{"formula": "Nb6Zn7", "sg": "R-3m, #166", "case": "neutral Nb vacancy (V_Nb), Nb-rich growth conditions, 6c site at fractional coordinates (0, 0, 0.35)", "xc": "r2SCAN", "energy of formation [eV]": 2.74}
{"formula": "ErMg2SeS2", "sg": "P-3m1, #164", "xc": "r2SCAN", "remark": "4f moments left out", "total magnetic moment per atom [Bohr magnetons per atom]": 0.00}
{"formula": "CuAu4Zn3", "sg": "I4/mmm, #139", "xc": "r2SCAN", "electronic density of states N(E_F) with SO coupling [per eV per atom]": 0.27}
{"formula": "CoRh4Pt5", "sg": "Pmmm, #47", "xc": "r2SCAN", "remark": "metallic, and in good metals electrons carry most of the heat", "Pugh ratio (K/G)": 2.49, "longitudinal wave velocity [km s⁻¹]": 4.81, "transverse speed of sound [km s⁻¹]": 2.46, "average sound velocity [km s⁻¹]": 2.76, "Debye temperature [K]": 338, "minimal lattice thermal conductivity (k_min) [W/(m·K)]": 0.92}